First-principles data

crystal	space group	functional	result
Ag3K2FrSb2	R-3m	r2SCAN+rVV10	unit cell volume (hexagonal axes) 773.8 Å³; number of atoms in the cell 24
CdSnO2	Cm	rev-vdW-DF2	volume of the unit cell 249.9 Å³; number of formula units Z 4
ZnIr3La2Ge4	P-4m2	r²SCAN	unit-cell volume 190.2 Å³; number of atoms in the cell 10; volume per atom 19.02 Å³
Sc3Sn	Pm-3m	SevenNet-0 (machine-learned potential)	cell volume V (Z = 1) 92.18 Å³; volume per atom 23.05 Å³
Ga3In3AsPSb4	Cm	MACE-MPA-0+D3(BJ) (machine-learned potential)	cell volume (Z = 2) 694.3 Å³; volume per atom 28.93 Å³
Sr2NbSnO6	Fm-3m	MACE-MPA-0 (machine-learned potential)	cell volume V (40 atoms) 555.2 Å³
Co9NbTaTi	P4mm	PBEsol	unit cell volume (Z = 1) 135.9 Å³
GaMg2CuTe4	I-42m	r²SCAN	conventional cell volume (16 atoms) 487.5 Å³
tetragonal ReCaBa2O6	-	PET-OMAD-S (machine-learned potential)	unit cell volume 287.9 Å³; number of atoms in the cell 20
ZnNiSi	P42/mmc	AM05	unit cell volume 81.99 Å³; number of formula units Z 2; volume per atom 13.66 Å³
RhNiMnSc	Pmmm	HSE12s	cell volume V (Z = 1) 61.14 Å³; volume per atom 15.29 Å³
Na5CsAs2	P3m1	r2SCAN+rVV10	unit cell volume 239.2 Å³; number of formula units Z 1
WYF6	Fm-3m	PBEsol	volume of the conventional unit cell (32 atoms) 585.8 Å³
Na2SeI4	I4/mmm	SevenNet-0 (machine-learned potential)	unit-cell volume (Z = 2) 535.9 Å³
GaCrB2O6	R-3	PBEsol	unit cell volume (hexagonal axes) 257.6 Å³; number of formula units Z 3
MoHfSi	Pnma	PET-OMat-S (machine-learned potential)	cell volume V (Z = 4) 199.4 Å³
ZrRb2Br2Cl4	I4/m	r2SCAN+rVV10	unit-cell volume 540.9 Å³; number of formula units Z 2; volume per atom 30.05 Å³
ordered Cd0.25Zn0.75Se0.75Te0.25	Cm	Stillinger-Weber (force field)	unit cell volume 405.6 Å³; number of atoms in the cell 16
Ta3AsS6	P21/m	rev-vdW-DF2	conventional cell volume (20 atoms) 373.0 Å³
ordered Bi2Te1.5Se1.5	R3m	r2SCAN+rVV10	volume of the conventional unit cell (hexagonal axes, 30 atoms) 959.1 Å³; volume per atom 31.97 Å³
BeLa2O4	Pnma	HSEsol	unit cell volume 415.5 Å³; number of formula units Z 4; volume per atom 14.84 Å³
RhZrAs	Pnma	r²SCAN	unit-cell volume (Z = 4) 198.0 Å³
Cu3LaS3	R-3	MACE-MPA-0 (machine-learned potential)	cell volume (hexagonal axes, Z = 6) 802.5 Å³
Mg7Ga2	P-31m	r²SCAN	cell volume (Z = 1) 188.4 Å³
Th2CuTe6	Pm	r2SCAN+rVV10	cell volume 280.8 Å³; number of atoms in the cell 9
NiCo3	Cmmm	r²SCAN	cell volume (Z = 2) 85.60 Å³; volume per atom 10.70 Å³
Sn3Pd8	C2/m	PBEsol	cell volume 350.0 Å³; number of atoms in the cell 22
ZnCr4GeC2	P-6m2	SevenNet-l3i5 (machine-learned potential)	unit cell volume (8 atoms) 88.94 Å³; volume per atom 11.12 Å³
BiSbSTe2	R3m	PET-OMat-S+D3(BJ) (machine-learned potential)	unit-cell volume (hexagonal axes, Z = 3) 449.4 Å³; volume per atom 29.96 Å³
C6H6Br2As2O	P-1	HSE06+D3(BJ)	unit-cell volume 502.8 Å³; number of atoms in the cell 34; volume per atom 14.79 Å³
BiMnRbCl6	P312	r²SCAN	cell volume V 292.7 Å³; number of formula units Z 1
Na2Se5	C2/m	PBEsol	unit-cell volume 338.7 Å³; number of formula units Z 2